First-principles data

Within r2SCAN and r2SCAN+rVV10, CdS (R3m, rhombohedral) is found to have a largest electro-optic tensor element rij of 3.22 pm/V, a largest EO figure of merit n³r of 41.0 pm/V and a largest n³r divided by the dielectric constant along the field of 4.55 pm/V.